Heusler Co2MnSb (Fm-3m) was studied in DFT (r2SCAN), where its cell volume equals 213.1 Å³ and its number of atoms in the cell equals 16.

Ag2 Se4 Si1 Zn1 (I4̄) was studied in DFT-PBEsol, where its unit cell volume (16 atoms) equals 375.5 Å³.

tetragonal scheelite BiVO₄ was studied in AM05, where its unit cell volume equals 303.8 Å³, its number of atoms in the cell equals 24 and its volume per atom equals 12.66 Å³.

Ca1 Sn1 Sr1 (Pnma) was studied in hybrid DFT (HSE06), where its unit cell volume (12 atoms) equals 422.3 Å³.

Within SevenNet-l3i5 (machine-learned potential), Ag2AsOF5 (Imm2) is found to have a cell volume of 329.8 Å³ and a number of atoms in the cell of 18.

Within MACE-MPA-0 (machine-learned potential), Co1 Ge1 Pd1 Si3 (R3m) is found to have a cell volume (hexagonal axes, 18 atoms) of 270.7 Å³.

Sc4Al2CN (P-3m1) was studied in DFT (r2SCAN), where its conventional cell volume (8 atoms) equals 134.7 Å³ and its volume per atom equals 16.84 Å³.

Within hybrid DFT (HSE06), C3 Ge1 Si3 Sn1 (Pm) is found to have a unit cell volume (8 atoms) of 111.0 Å³.

Ga1 Pd2 Sr1 (R3̄m) was studied in DFT-PBEsol, where its unit-cell volume (hexagonal axes, Z = 3) equals 256.9 Å³.

Po1 Zr1 (P6₃/mmc) was studied in PET-MAD-S 1.6 (machine-learned potential), where its unit cell volume (Z = 2) equals 106.6 Å³.

Nowotny–Juza LiZnAs was studied in DFT-PBEsol, where its cell volume equals 203.4 Å³, its number of atoms in the cell equals 12 and its volume per atom equals 16.95 Å³.

Within DFT-PBE, Ag1 Au1 Cu2 In2 (P6̄m2) is found to have a unit-cell volume (6 atoms) of 108.5 Å³.